DFT results

DFT (r2SCAN) gives La3Pd4Zn4 (Immm) a unscreened plasma energy of free electrons of 3.69 eV, a least unscreened plasma energy over polarisations of 2.94 eV, a lowest plasmon of 11.90 eV, a plasmonic quality −ε1/ε2 at 633 nm of 0.49, a sunlight absorbed by an opaque piece of 38 % and a daylight through a 10 nm film of 33 %.

DFT (r2SCAN) predicts that CaNi (Cmcm) has a unscreened plasma energy of free electrons of 3.31 eV, a least unscreened plasma energy over polarisations of 2.60 eV, a lowest plasmon of 7.39 eV, a plasmonic quality −ε1/ε2 at 633 nm of 0.19, a sunlight absorbed by an opaque piece of 48 % and a daylight through a 10 nm film of 30 %.

DFT (r2SCAN) predicts that Li2Nd2Ge3 (Cmcm) has a unscreened plasma energy of free electrons of 2.05 eV, a least unscreened plasma energy over polarisations of 1.44 eV, a lowest plasmon of 14.55 eV, a sunlight absorbed by an opaque piece of 52 %, a daylight through a 10 nm film of 24 % and a width of hyperbolic range of 0.00 eV.

DFT (r2SCAN) predicts that LaPd3Ge (Cmcm) has a unscreened plasma energy of free electrons of 3.63 eV, a least unscreened plasma energy over polarisations of 2.88 eV, a lowest plasmon of 10.25 eV, a plasmonic quality −ε1/ε2 at 633 nm of 0.10, a sunlight absorbed by an opaque piece of 44 % and a daylight through a 10 nm film of 29 %.

r²SCAN+rVV10 predicts that IrTeSe4 (C2/m) has a unscreened plasma energy of free electrons of 3.32 eV, a least unscreened plasma energy over polarisations of 3.03 eV, a lowest plasmon of 20.15 eV, a sunlight absorbed by an opaque piece of 49 %, a daylight through a 10 nm film of 20 % and a width of hyperbolic range of 0.00 eV.

DFT (r2SCAN) gives Zr6RuIr (I4/mmm) a unscreened plasma energy of free electrons of 3.92 eV, a least unscreened plasma energy over polarisations of 3.03 eV, a lowest plasmon of 13.09 eV, a sunlight absorbed by an opaque piece of 39 %, a daylight through a 10 nm film of 18 % and a width of hyperbolic range of 0.00 eV.

DFT (r2SCAN) predicts that Cu4Al3 (R-3) has a unscreened plasma energy of free electrons of 6.34 eV, a lowest plasmon of 16.13 eV, a plasmonic quality −ε1/ε2 at 633 nm of 0.16, a sunlight absorbed by an opaque piece of 33 %, a daylight through a 10 nm film of 12 % and a width of hyperbolic range of 0.00 eV.

DFT (r2SCAN) gives Ba2Pt6ZnB (R-3m) a unscreened plasma energy of free electrons of 3.34 eV, a least unscreened plasma energy over polarisations of 2.06 eV, a lowest plasmon of 11.67 eV, a sunlight absorbed by an opaque piece of 47 %, a daylight through a 10 nm film of 26 % and a width of hyperbolic range of 0.00 eV.

DFT (r2SCAN) gives Mg2RhPd (P4/mmm) a unscreened plasma energy of free electrons of 5.52 eV, a least unscreened plasma energy over polarisations of 5.39 eV, a lowest plasmon of 14.89 eV, a plasmonic quality −ε1/ε2 at 633 nm of 0.41, a sunlight absorbed by an opaque piece of 37 % and a daylight through a 10 nm film of 27 %.

DFT (r2SCAN) predicts that RhIr5Al6 (Cmmm) has a unscreened plasma energy of free electrons of 4.23 eV, a least unscreened plasma energy over polarisations of 4.14 eV, a lowest plasmon of 21.38 eV, a sunlight absorbed by an opaque piece of 49 %, a daylight through a 10 nm film of 33 % and a width of hyperbolic range of 0.00 eV.

DFT (r2SCAN) gives Ni2SnAs (Pmmn) a unscreened plasma energy of free electrons of 5.75 eV, a least unscreened plasma energy over polarisations of 5.11 eV, a lowest plasmon of 18.00 eV, a plasmonic quality −ε1/ε2 at 633 nm of 0.32, a sunlight absorbed by an opaque piece of 37 % and a daylight through a 10 nm film of 32 %.

DFT (r2SCAN) gives CaY2SnN (P4/mmm) a unscreened plasma energy of free electrons of 3.28 eV, a lowest plasmon of 8.25 eV, a sunlight absorbed by an opaque piece of 60 %, a daylight through a 10 nm film of 43 %, a width of hyperbolic range of 0.00 eV and a mean interband ε2 from 800 to 2500 nm of 11.